First-principles data

intermetallic CaY3Ir (P2_1/m)
functional: r2SCAN
ρ_calc: 5.43 g/cc

Bi2Se2S (Pnma), S interstitial, optimal growth conditions for forming the defect
functional: r2SCAN+rVV10 with HSE06 band edges
formation energy with the Fermi level at midgap: 1.08 eV

lanthanum nickel gold germanide La2NiAu3Ge4 (P-4m2)
functional: r2SCAN
400–700 nm absorption cross section per volume of a sphere in water in the small-particle limit: 18 μm²/μm³
700–1350 nm absorption cross section per volume of a sphere in water in the small-particle limit: 6.4 μm²/μm³

Cu3AsO4 (P-43m), electron transport
functional: r2SCAN + spin-orbit coupling
remark: The undoped crystal's own electrons and holes change the coefficient by 10 μV/K or more up to 10²¹ per cm³ at 300 K, up to 10²¹ at 600 K and up to 10²¹ at 900 K, and the second set's often at heavier doping and lower temperature too. Those values, of which some even have their sign reversed, hang on the overlap, and on giving electrons and holes the same relaxation time. r2SCAN can close a real gap. HSE06 gives these bands a gap of 0.36 eV
thermoelectric power (TEP) at 300 K with doping of 1e+18 per cubic centimetre: 7 uV/K
thermoelectric power (TEP) at 300 K with doping of 1e+19 per cubic centimetre: 7 uV/K
thermoelectric power (TEP) at 300 K with doping of 1e+20 per cubic centimetre: 6 uV/K
thermoelectric power (TEP) at 300 K with doping of 1e+21 per cubic centimetre: -10 uV/K

cinnabar (mercury(II) sulfide)
functional: r2SCAN
root mean square displacement (RMSD) of sulfur atoms along a single axis at 0 K: 5.5 pm
root mean square displacement (RMSD) of sulfur atoms along a single axis at 300 K: 12.4 pm
root mean square displacement (RMSD) of mercury atoms along a single axis at 0 K: 4.2 pm
root mean square displacement (RMSD) of mercury atoms along a single axis at 300 K: 14.0 pm

intermetallic ZrTiIn2 (P4/mmm)
functional: r2SCAN
unscreened intraband plasma energy: 3.92 eV
lowest principal unscreened plasma frequency: 2.63 eV
first (lowest) plasmon energy: 13.84 eV
opaque-surface solar absorptance α_sol: 46 %
daylight transmission at 10 nm thickness: 29 %
width of the photon-energy range with hyperbolic dispersion: 0.00 eV

Ca2YCu2Si2S (R-3m)
functional: r2SCAN
mean atomic volume: 20 A^3/atom

KAsSeS (Cc)
functional: r2SCAN+rVV10 shifted to the HSE06 gap
long-wavelength refractive index: 2.36
electronic contribution to the dielectric constant: 5.56
index of refraction at 589 nm: 2.66
birefringence Δn at long wavelengths: 0.295
589 nm birefringence: 0.505
photon energy at which the direct absorption coefficient reaches 1 μm⁻¹: 2.29 eV

K2SiP2 (Ibam), valence-band holes
functional: HSE06 + spin-orbit coupling
thermoelectric power (TEP) at 900 K with doping of 1e+18 per cubic centimetre: 710 uV/K
thermoelectric power (TEP) at 900 K with doping of 1e+19 per cubic centimetre: 512 uV/K
thermoelectric power (TEP) at 900 K with doping of 1e+20 per cubic centimetre: 314 uV/K
thermoelectric power (TEP) at 900 K with doping of 1e+21 per cubic centimetre: 122 uV/K

LaGaTeO6 (P-31c), at 600 K
functional: r2SCAN
frequency ω at which the normalized cumulative κL reaches 50%: 65 cm⁻¹
frequency ω at which the normalized cumulative κL reaches 90%: 226 cm⁻¹

LaUO2I2 (P4mm)
functional: r2SCAN+rVV10
hole effective mass mh* in the (001) plane: 13 m_e

BiSbS4 (P-1)
functional: GW (G0W0 from PBE)
calculated band gap Eg: 1.3 eV

magnesium cadmium silicide Mg3Cd5Si4 (P-43m)
functional: HSE06
calculated band gap Eg: 0.0 eV

Y4Rh7P6 (Im-3m)
functional: r2SCAN
real part ε1 of the complex permittivity for 633 nm light: 8.7
imaginary part of the relative permittivity at 633 nm: 18

CaAlSi2 (Pnma)
functional: r2SCAN
Bader partial charge averaged over Ca sites: 1.36 e
Bader partial charge averaged over Al sites: 1.54 e
Bader partial charge averaged over Si sites: -1.45 e

HfAg (P4/nmm)
functional: r2SCAN
plasma frequency: 4.4 eV
Fermi-surface rms of the electron group velocity: 0.52 ×10⁶ m/s
density of states at the Fermi level for both spins: 0.53 per eV per atom
electron–phonon coupling constant λ: 0.27
transport e-ph coupling strength (λtr): 0.29
λtr-weighted median phonon energy: 12 meV

intermetallic Ti3Cu4Al2 (P-3m1)
functional: r2SCAN
formation energy: -0.3 eV/atom

Mg3Se2S (Cc), Se interstitial, optimal growth conditions for forming the defect
functional: r2SCAN+rVV10 with HSE06 band edges
remark: further charges may be stable
formation energy with the Fermi level at midgap: 1.75 eV

silver palladium fluoride Ag3PdF7 (Cm), (110) face, top layer F, then Ag, from the bulk band edges
functional: HSE06
surface EA: 6.7 eV

La8AuAs3Te4 (R-3m)
functional: r2SCAN+rVV10
shortest La–As bond length: 3.05 angstrom
shortest La–Au bond length: 3.08 angstrom
shortest La–Te bond length: 3.25 angstrom

intermetallic Nb4WRh (P2/m)
functional: r2SCAN
C46: -1.0 GPa

SnTe2Se6 (C2/m)
functional: r2SCAN+rVV10
calculated band gap Eg: 0.3 eV

cadmium zinc telluride CdZnTe2 (P-4m2), Te interstitial
functional: r2SCAN+rVV10 with HSE06 band edges
free-to-bound emission linewidth at 300 K (electron capture in charge state +1): 0.22 eV

Rh4Si5 (P21/m), dilute Sb solute
functional: r2SCAN
remark: it replaces Si; with a chemical potential of -0.1 eV for the replaced atom
solution energy relative to the elemental solute: 0.95 eV